Calculated properties

According to PET-OMat-S (machine-learned potential), As2 Ba2 Mg1 in Cmc2₁ has a unit cell volume of 669.0 Å³ and a number of atoms in the cell of 20.